First-principles data

vdW-DF3-opt2 predicts that cobalt gallate (space group #74) has a spin moment of Co of 2.44 μB.